Simulation summary

r2SCAN with HSE06 band edges run on AuBaSF (Cmme), H interstitial finished: emission width at 300 K (hole capture at charge 0) = 0.34 eV